Computed values

ScV3O4Br4 [Fmm2]
functional: HISS
remark: another spin order may be lower
total spin moment: 6.0 μB per formula unit

SrY2Si3O10 [P-1]
functional: r²SCAN
total spin moment: 0.00 μB per formula unit

US2O9 [P-1]
functional: r²SCAN+rVV10
total spin moment: 0.00 μB per formula unit

Ba2Ge3 [Cmcm]
functional: r²SCAN
total spin moment: 0.00 μB per formula unit